First-principles data

r2SCAN+rVV10 run on monoclinic RbTlSiSe2S (space group #12) finished: principal EFG component Vzz at the Rb site = 2.81 ×10²¹ V/m², η of the EFG at Rb = 0.28, Rb quadrupolar coupling constant CQ (absolute value) = 9.08 MHz, max. NQR freq. (Rb) = 4.60 MHz, principal EFG component Vzz at the Tl site = -10.6 ×10²¹ V/m², η of the EFG at Tl = 0.16
r²SCAN run on orthorhombic TiFe14Ge (space group #65) finished: average Bader charge of Ti = 1.22 e, average Bader charge of Fe = -0.05 e, average Bader charge of Ge = -0.58 e
r²SCAN run on orthorhombic Cu3AsSe2S2 (space group #31), temperature: 300 finished: proportion of the scattering of heat-conducting phonons due to four-phonon processes at 300 K with the r²SCAN meta-GGA = 10.5 %, phonon mean free path at which the normalized cumulative κL reaches 0.5 (BTE with r2SCAN, T = 300 K) = 129.0 nm
r2SCAN+rVV10 run on CoHfS3 (space group C2/m) finished: enthalpy of formation = -1.2 eV per atom